According to DFT (LDA), Co4NiPd3Si4 (space group I-42m) has an electronic density of states near the Fermi level (within about 0.4 eV) of 1.127 states/eV per atom, a degree of spin polarisation around EF of -8.62 % and a highest spin magnetic moment among all atomic sites of 0.110 μB.
According to DFT-r2SCAN, SrGa3Sn (space group Imm2) has a shear modulus of 17.0 GPa, an elastic modulus of 46.0 GPa, a ν of 0.35, a calculated density of 5.80 g/cc, a bulk modulus −V(∂P/∂V) of 51.5 GPa and a universal anisotropy index A^U of 6.2.
According to DFT-r2SCAN, La3GaO (space group P4/mmm) has an atomic volume of 24.4 Å3/atom.
At the DFT-HSE06 level, C15H13N3O2 (space group P-1) shows a calculated smallest valence-to-conduction band separation at the same k-point of 3.99 eV and a calculated band gap in the presence of spin-orbit coupling of 4.00 eV.
According to DFT-HSE06, a disordered solid solution of Si0.245Ge0.755 (space group Fd-3m) has an Ec(L) − E_VBM of 1.09 eV.
According to DFT-r2SCAN, HfPd5In2 (space group I4/mmm) has an ε″ (interband, 3 eV) of 18 and an ε″ (interband, 5 eV) of 8.0.
At the MS2 level, YGaN2 (space group P-3m1) shows a median optical transition energy of 4.744 eV.
According to DFT-r2SCAN, double perovskite Ca3OsO6 has a shear modulus of 61.5 GPa, an elastic modulus of 160 GPa, a ν of 0.30, a calculated density of 5.30 g/cc, a bulk modulus −V(∂P/∂V) of 130 GPa and a universal anisotropy index A^U of 0.34.
At the DFT-r2SCAN level, scandium vanadate (space group Cmcm) (calculated at 300 K) shows a lattice thermal conductivity of 10 W/(m·K), a lattice thermal conductivity without isotope scattering of 10 W/(m·K), a phonon thermal conductivity for a grain size of 100 nm of 7.0 W/(m·K), a phononic thermal diffusivity of 4.4 mm²/s, a heat capacity at constant volume (Cv) of 2.32 MJ/(m³ K) and a heat-capacity-weighted anharmonic phonon linewidth as a percentage of frequency of 1.4.
According to DFT-HSE06, interstitial O in MgHf2O5 (space group Cmcm) has an ε(+2/+1) − Ev of 0.72 eV, an Ec − ε(+2/+1) of 5.73 eV, an ε(+1/0) − Ev of 0.77 eV, an Ec − ε(+1/0) of 5.69 eV, an ε(0/−1) − Ev of 3.32 eV and an Ec − ε(0/−1) of 3.13 eV.
At the DFT-r2SCAN level, VMnAs (space group P4/nmm) shows an rms vibrational amplitude of vanadium in the c direction at 298 K of 0.061 Å, a root mean square atomic displacement (V, ⊥ c, 298 K) of 0.082 Å, an rms vibrational amplitude of manganese in the c direction at 298 K of 0.075 Å, a root mean square atomic displacement (Mn, ⊥ c, 298 K) of 0.098 Å, an rms vibrational amplitude of arsenic in the c direction at 298 K of 0.065 Å and a root mean square atomic displacement (As, ⊥ c, 298 K) of 0.080 Å.
According to r²SCAN+rVV10, In2Sn2Bi (space group P-3m1) has an average net Bader charge per In atom of 0.09 e, an average net Bader charge per Sn atom of -0.04 e and an average net Bader charge per Bi atom of -0.11 e.
According to r²SCAN + SOC, p-type carriers in ZrSn2O6 (space group P-31m) has a maximum PF/τ at room temperature of 36 ×10¹⁰ W/(m K² s), a maximum PF/τ at 600 K of 52 ×10¹⁰ W/(m K² s) and a maximum PF/τ at 900 K of 55 ×10¹⁰ W/(m K² s).
At the vdW-DF2 level, InB4NAs4 (space group R3m) (ε_biax = +2.4% in the (10-10) plane) shows an atomic volume of 16.0 Å3/atom.
At the r²SCAN+rVV10 level, a bismuth oxyfluoride (001)/SiGe(110) junction shows an ideal work of separation of 0.94 J m-2, a minimum interfacial distance of 1.68 Å and a potential step due to the interface dipole of -1.55 eV.
According to r²SCAN+rVV10, C26H28O2S4 (space group P-1) has an energy above the hull (EAH) of 137 meV atom⁻¹, an atomization energy per atom of 4.83 eV/atom and a calculated density of 1.49 g/cc.